r2SCAN+rVV10 gives orthorhombic Ba2GaZrSe5 (#36) a plasma energy of 1.95 eV, an rms Fermi velocity ⟨v_F²⟩^(1/2) of 4.28 ×10⁵ m/s, a bulk resistivity × electron mean free path of 56.3 ×10⁻¹⁶ Ω m², a minimum plasma energy ħω_p of 0.35 eV, a Drude plasma energy (maximum over directions) of 3.25 eV and a ρλ product along the best axis of 20.5 ×10⁻¹⁶ Ω m².

HSE06 + SOC gives valence-band holes in monoclinic MgH4C4O6 (#15) (remark: The holes are so heavy that they may hop rather than move in bands, which the calculation assumes) a peak τ-scaled power factor σS²/τ at 300 K of 8.0 ×10¹⁰ W/(m K² s), a peak τ-scaled power factor σS²/τ at 600 K of 8.4 ×10¹⁰ W/(m K² s) and a peak τ-scaled power factor σS²/τ at 900 K of 7.3 ×10¹⁰ W/(m K² s).

r2SCAN+U predicts that trigonal MgZnNiTi3O9 (#143) has an elastic stiffness C15 of -0.6 GPa.

HSE06 predicts that tetragonal Nb5Cu2 (#139) has a formation enthalpy of 0.05 eV per atom.

r2SCAN gives AgGe2As3 (Cc) an elastic stiffness C46 of -6.1 GPa.

r2SCAN gives monoclinic Ba3MoO6 (#14) a formation enthalpy of -2.79 eV per atom.

r2SCAN+U predicts that monoclinic Sr2GdWO6 (#12) has an effective mass of electrons of 0.92 m₀.

HSE06 gives the (110) surface of Ni5Ga4Al (P4/mmm) (6.1 Å film) (remark: doubtful: it includes the strain energy of another functional's geometry) a surface formation energy of 1.36 J m-2.

HSE06 predicts that the (001) face of monoclinic Zn2Sn2SbP3 (#5) (a half layer of Sb termination above Zn, from the bulk band edges) has a valence band maximum below the vacuum level of 4.64 eV.

r2SCAN predicts that tetragonal Ir4Zn (#87) has a small-sphere absorption in water over the 400–700 nm range of 6.7 μm²/μm³ and a small-sphere absorption in water over the 700–1350 nm range of 2.1 μm²/μm³.

HISS gives cubic LaPt4Pd (#216) a wavenumber of the lowest-lying optical phonon at the Brillouin zone centre (negative if imaginary) of 56.05 cm^-1.

r2SCAN+rVV10 with HSE06 band edges predicts that Al on Zn's site in Zn5Te4S (Imm2) (site 4d at 0 0.41 0.05) has a transition level (+1/-1) above E_v of 1.66 eV and a transition level (+1/-1) below E_c of 0.31 eV.

PBEsol predicts that the (010) face of monoclinic Mg2Zn2S3Te (#8) (10.0 Å thick film) has a surface formation energy of 0.39 J m-2.

r2SCAN+rVV10 predicts that monoclinic HgSb2S4 (#12) has a mean Bader effective charge Q_B of Hg of 0.57 e, a mean Bader effective charge Q_B of Sb of 1.29 e and a mean Bader effective charge Q_B of S of -0.79 e.

Boltzmann equation in r2SCAN predicts that pyrite FeS2 (Pa-3) has a r2SCAN BTE coherent share of κ_lat at 300 K of 1.00 %, a max/min LTC anisotropy at 300 K (DFT-r2SCAN + BTE) of 1.00, a lattice thermal conductivity along the least conductive direction at 300 K (BTE, r2SCAN) of 42.59 W/(m K), a mean phonon Γ/ω at 300 K (r2SCAN BTE) of 0.20 % and a Tr(κ_L)/3 (r2SCAN, T = 300 K) of 42.59 W/(m K). In experiments on it, the thermal conductivity is 37.9 W/(m K) (pyrite, 273 K).

r2SCAN+rVV10 with HSE06 band edges gives a hexagonal BeO(11-20)/cubic GaN(100) stack, fit 2 a valence band offset (BeO relative to GaN) of -1.80 eV and a conduction band offset (BeO relative to GaN) of 4.79 eV.